Simulation summary

We ran DFT-r2SCAN on Sr2Rh4GeBi3 (P-4m2) and found that its Ge quadrupolar coupling magnitude is 36.0 MHz and its highest NQR transition frequency for Ge is 6.01 MHz.
We ran DFT-r2SCAN on La4Pt2Bi (Cmcm) and found that its average volume per atom is 32.2 A^3/atom.
When Ag4HfSc3 (P4/mmm) is calculated with vdW-DF, the N(E) within ~0.2 eV of E_F is 1.092 states/eV per atom.
We ran DFT-r2SCAN on LaPt10Y (Pmmm) and found that its unscreened free-carrier plasma energy ħω_p is 4.92 eV, its minimum unscreened plasma energy over polarizations is 4.25 eV, its first (lowest) plasmon energy is 22.15 eV, its LSPR quality factor −ε′/ε″ (λ = 633 nm) is 0.30, its solar-weighted absorptance of an optically thick sample is 34 % and its visible light transmittance of a 10 nm film is 20 %.
We ran r2SCAN+rVV10 shifted to the HSE06 gap on CsTlThCl6 (P-31c) and found that its refractive index in the long-wavelength limit is 1.75, its ε_inf is 3.06, its RI at 589 nm is 1.78, its Δn (long-wavelength limit) is 0.049, its optical anisotropy Δn (589 nm) is 0.054 and its V-number is 31.
We ran r2SCAN+rVV10 with HSE06 band edges on F incorporated on the Se sublattice in Hg2MgSe3 (Imm2) (2b (0 0.5 0.27), allowed μ_i giving the lowest defect E_form) and found that its midgap formation energy is 0.78 eV.
When CoF5In (C2/c) is calculated with r2SCAN+U, the pressure derivative of the band gap is 10.2 meV/GPa, the calculated band gap volume deformation potential is -1.00 eV, the calculated dE_g^dir/d ln V is -0.98 eV, the d(log moment)/d(log volume) is 0.02 and the K is 97.7 GPa.
We ran MACE-MPA-0 (machine-learned potential) on BiIn2Ni3 (P6/mmm) ((0001)-plane biaxial strain: +2.25%) and found that its average volume per atom is 18.6 A^3/atom.
When BaGaH5 (P2_1) is calculated with DFT-r2SCAN, the mean Bader atomic volume of barium is 27.1 Å^3, the mean Bader atomic volume of gallium is 15.4 Å^3 and the mean Bader atomic volume of hydrogen is 11.2 Å^3.
When P63/mcm Sc5Ge3(0001) on P21 Te2O5(100) is calculated with r2SCAN+rVV10 (remark: this method failed a lab check: work of separation), the work of interfacial separation is 5.60 J m-2.
When C14H12ClNO2 (P-1) is calculated with r2SCAN+rVV10, the calculated energy gap is 3.33 eV.
When CsLiPuBr6 (P-31c) is calculated with r2SCAN+U, the E above hull is 33 meV/atom and the mass per unit volume is 3.97 g/cm^3.
When amorphous Sb27Ge21As14S38 is calculated with r2SCAN+rVV10 (remark: a learned potential made the glass), the isochoric specific heat capacity from harmonic phonons at 500 K is 0.343 J g⁻¹ K⁻¹ and the isochoric specific heat capacity from harmonic phonons at 600 K is 0.346 J g⁻¹ K⁻¹.
When C6H8ClNO2 (P-1) is calculated with r2SCAN+rVV10, the V_zz(N) is 2.06 ×10²¹ V/m², the asymmetry parameter of the electric field gradient at N is 0.26, the N quadrupolar coupling magnitude is 1.02 MHz, the highest NQR transition frequency for N is 0.829 MHz, the V_zz(Cl) is -3.50 ×10²¹ V/m² and the asymmetry parameter of the electric field gradient at Cl is 0.99.
When ScPdZnGa (F-43m) is calculated with DFT-r2SCAN, the unscreened free-carrier plasma energy ħω_p is 4.40 eV, the first (lowest) plasmon energy is 14.21 eV, the LSPR quality factor −ε′/ε″ (λ = 633 nm) is 0.13, the solar-weighted absorptance of an optically thick sample is 49 %, the visible light transmittance of a 10 nm film is 34 % and the average interband ε₂ between 800 and 2500 nm is 18.
We ran DFT-r2SCAN on Au2Ge2PtSn2 (C2/m) and found that its number of electrons in occupied 5p states per Sn atom is 2.4, its band center ε_5p − E_F of occupied Sn states is -3.77 eV, its number of electrons in occupied 4s states per Ge atom is 1.6, its band center ε_4s − E_F of occupied Ge states is -8.52 eV, its number of electrons in occupied 4p states per Ge atom is 2.8 and its band center ε_4p − E_F of occupied Ge states is -3.44 eV.
We ran DFT-r2SCAN on Ca7O39Si16 (R-3) and found that its average volume per atom is 15.5 A^3/atom.
We ran r2SCAN+SOC on electron carriers in O2Te (Ima2) and found that its S (300 K, doping 1e+18 cm⁻³) is -582 μV/K, its S (300 K, doping 1e+19 cm⁻³) is -384 μV/K, its S (300 K, doping 1e+20 cm⁻³) is -188 μV/K and its S (300 K, doping 1e+21 cm⁻³) is -59 μV/K.
When a dilute P dopant in RhSi2Y2 (C2/m) is calculated with DFT-r2SCAN (remark: it replaces Si), the solution energy at the solubility limit is 0.93 eV and the ΔV on adding the solute is -3.0 Å³ per solute atom.
We ran r2SCAN+rVV10 on C14H14Mn2N2O16P2 (P-1) and found that its number of electrons in occupied 2p states per C atom is 2.2, its mean energy of the filled carbon 2p states measured from the valence band edge is -6.55 eV, its number of electrons in occupied 3p states per P atom is 1.1, its mean energy of the filled phosphorus 3p states measured from the valence band edge is -7.58 eV, its number of electrons in occupied 2p states per O atom is 4.8 and its mean energy of the filled oxygen 2p states measured from the valence band edge is -5.09 eV.
When Mn2TaTi (Fm-3m) is calculated with DFT-r2SCAN, the net magnetization is 0.15 μB/atom.
When SrZn2 (P6_3/mmc) is calculated with DFT-r2SCAN, the formation energy from the elements is -0.20 eV atom⁻¹.
We ran r2SCAN with HSE06 band edges on Mg incorporated on the La sublattice in LaO6Y3 (C2) (Wyck. 2a, frac. coords. 0 0 0) and found that its PL FWHM (300 K, electron capture, initial charge 0) is 0.62 eV.
We ran DFT-HSE06 on SrLu2S4 (Pnma) and found that its calculated energy gap is 2.67 eV.
When I4/mcm Hf2Ge(211) on P42/mnm SnO2(100) is calculated with r2SCAN+rVV10 (remark: this method failed a lab check: work of separation), the work of interfacial separation is 3.93 J m-2.
When the (101) surface plane of stannite-type Cu2GeHgS4 (top layer a half-occupied layer of Hg, then S, from the bulk band edges) is calculated with DFT-r2SCAN, the surface EA is 4.65 eV.
When CoPt6Fe5 (Cmmm) is calculated with DFT-PBEsol, the formation energy from the elements is -0.19 eV atom⁻¹.
We ran r2SCAN+rVV10 on BaMnSe4Sn (Fdd2) and found that its electron density-of-states effective mass is 1.6 m0, its electron effective density of states (Nc) at 300 K is 4.9e+19 cm⁻³, its splitting between the lowest CB and the next like-spin CB is 0.06 eV, its effective hole mass is 8.1 m0, its hole density-of-states effective mass is 6.9 m0 and its VB effective density of states at 300 K is 4.6e+20 cm⁻³.
We ran DFT-PBEsol on YbAgGe (P-62m) and found that its elastic stiffness coefficient c33 is 110 GPa, its elastic stiffness coefficient c44 is 56.3 GPa and its elastic stiffness coefficient c66 is 34.9 GPa. When YbAgGe (P-62m) is measured, the C33 is 39.7 GPa (ZrNiAl type, single crystal, 4.2 K, ultrasonic phase comparison), the C44 is 34.4 GPa (single crystal, 4.2 K, zero magnetic field, ultrasonic phase comparison) and the C66 is 25 GPa (single crystal, 4.2 K, zero magnetic field, ultrasonic phase comparison).
When FLaMoO4 (P2_1/c) is calculated with DFT-r2SCAN, the mean Bader atomic volume of lanthanum is 18.0 Å^3, the mean Bader atomic volume of molybdenum is 10.6 Å^3, the mean Bader atomic volume of oxygen is 16.7 Å^3 and the mean Bader atomic volume of fluorine is 15.6 Å^3.
When NpO6SrZr (P-31c) is calculated with r2SCAN+U, the formation energy from the elements is -3.34 eV atom⁻¹.
When P4/mmm MnIr(110) on P-3m1 La2O3(01-11) is calculated with r2SCAN+rVV10 (remark: this method failed a lab check: work of separation), the work of interfacial separation is 1.50 J m-2.